First-principles data

## orthorhombic Al1 Bi1 O3 in Pcca
SevenNet-0 (machine-learned potential) results
unit cell volume: 277.1 Å³
number of atoms in the cell: 20